1. hexagonal Ca3NiAl3Si2 [P-62m]: r²SCAN modulus of elasticity in shear 56.5 GPa, Young's modulus 135 GPa, Poisson's ratio (μ) 0.19, D_calc 2.99 g cm⁻³, bulk modulus B 72.9 GPa, elastic anisotropy (universal index) 0.21
2. cubic Ca3PbF8 [Pm-3m], +1.6% biaxial strain in the (001) plane, other dimensions held: r²SCAN lowest optical-branch frequency at the BZ center (negative for an imaginary mode) 88.01 cm-1, relative permittivity ε_r (electronic contribution, averaged over directions) 2.428, mean long-wavelength refractive index 1.558, birefringence n_∥ − n_⊥ relative to the optic axis -0.005
3. triclinic Na5W14O44 [P-1]: r2SCAN+U current spin polarization 100 %
4. KNiSbO4 [Cm], (100) surface, another cut: r2SCAN+U (remark: may be polar) surface energy γ 1.2 J m⁻²
5. monoclinic Bi2GeO5 [Cm]: r²SCAN shortest Ge–O bond length 1.74 Å, shortest Bi–O bond length 2.15 Å
6. MgIn2Te4 [R-3m], at 300 K: r2SCAN+rVV10 lattice thermal conductivity κ_L in the a direction 4.7 W m⁻¹ K⁻¹, κ_L along b 4.7 W m⁻¹ K⁻¹, lattice thermal conductivity κ_l in the c direction 1.0 W m⁻¹ K⁻¹
7. monoclinic Ca4SiN4 [P21/c]: r²SCAN D_calc 3.04 g cm⁻³, E_compound − E_competing phases -8 meV/atom, atomisation energy per atom 4.83 eV/atom
8. amorphous Sb34Ge32Te34: r2SCAN+rVV10 (remark: a learned potential made the glass; this method failed its lab check; its conductivities tend to be low) harmonic (Allen-Feldman) thermal conductivity at 100 K 0.148 W m⁻¹ K⁻¹, harmonic (Allen-Feldman) thermal conductivity at 150 K 0.154 W m⁻¹ K⁻¹, harmonic (Allen-Feldman) thermal conductivity at 200 K 0.156 W m⁻¹ K⁻¹, harmonic (Allen-Feldman) thermal conductivity at 250 K 0.157 W m⁻¹ K⁻¹, harmonic (Allen-Feldman) thermal conductivity at 400 K 0.159 W m⁻¹ K⁻¹, harmonic (Allen-Feldman) thermal conductivity at 500 K 0.159 W m⁻¹ K⁻¹
9. tetragonal ordered In0.5Al0.5Sb [P-4m2]: GW (G0W0 from HSE06) theoretical band gap E_g 1.5 eV
10. ErH2O2Cl [P21/m]: HSE06 theoretical largest spacing between adjacent energy levels near the Fermi level 5.683 eV, theoretical E_gap (HOMO-LUMO) 5.683 eV, highest spin moment of any atom 2.959 Bohr magnetons
11. trigonal LaNiPdGa [P-3m1]: r²SCAN spectral extent of optical hyperbolicity 0.00 eV, mean imaginary part of the interband dielectric function from 800 to 2500 nm 29
12. rhombohedral CaAg3F12 [R-3c]: r²SCAN average Bader volume of Ag 16.0 Å³, average Bader volume of Ca 11.8 Å³, average Bader volume of F 15.8 Å³
13. β-zirconium nitride bromide: r2SCAN+rVV10 B/G 2.09, speed of sound (longitudinal) 4.02 km s⁻¹, shear-wave speed c_s 2.18 km s⁻¹, mean sound velocity v_m 2.43 km s⁻¹, characteristic Debye temperature Θ 272 K, κ_min 0.66 W m⁻¹ K⁻¹
14. TaCr3Ga2C2 [P3m1]: r²SCAN magnetic polarization J 0.17 T, Fermi-level spin polarization -13 %
15. SrMnPb [P4/nmm]: SevenNet-0 (machine-learned potential) (remark: not the ground state) K_0 28 GPa
16. orthorhombic BiAs3Se3O4 [Amm2]: PBEsol+D3(BJ) DOS within ~0.4 eV of E_F 0.068 states/eV per atom
17. wolframite-type magnesium tungstate [P2/c], interstitial H (H_{i}): r2SCAN with HSE06 band edges (remark: further charges may be stable) (0/1+) CTL above the VBM 3.79 eV, (0/1+) CTL below the CBM 1.06 eV
18. rhombohedral ordered InP0.2Sb0.8 [R3m], +3% biaxial strain in the (0001) plane: r²SCAN lowest optical-branch frequency at the BZ center (negative for an imaginary mode) 27.35 cm-1
19. monoclinic AgPS3 [C2/m], neutral vacancy on the S sublattice (V_{S}), site 4i at 0.32 0 0.95, S-rich: r²SCAN E_f (unrelaxed) 1.39 eV, net magnetic moment change Δμ 0.0 Bohr magnetons
20. C13H18O2 [P-1]: r2SCAN+rVV10 distance to the convex hull 122 meV/atom, atomisation energy per atom 4.69 eV/atom, D_calc 1.33 g cm⁻³
21. monoclinic uranyl metaborate [C2/c]: r2SCAN+rVV10 mean on-site force constant Φ_ii of U 755 N/m, mean on-site force constant Φ_ii of B 667 N/m, mean on-site force constant Φ_ii of O 373 N/m
22. tetragonal beryllium hypophosphite [P41212], holes: r2SCAN + SOC Seebeck coefficient (1e+18 cm⁻³ doping, 300 K) 694 μV/K, Seebeck coefficient (1e+19 cm⁻³ doping, 300 K) 496 μV/K, Seebeck coefficient (1e+20 cm⁻³ doping, 300 K) 298 μV/K, Seebeck coefficient (1e+21 cm⁻³ doping, 300 K) 116 μV/K
23. monoclinic Mg5SnCl12 [C2/m]: r2SCAN+rVV10 average Bader volume of Mg 5.5 Å³, average Bader volume of Sn 21.0 Å³, average Bader volume of Cl 30.8 Å³
24. monoclinic vanadium(III) fluoride [C2/c]: r2SCAN+U average Bader volume of V 7.8 Å³, average Bader volume of F 14.2 Å³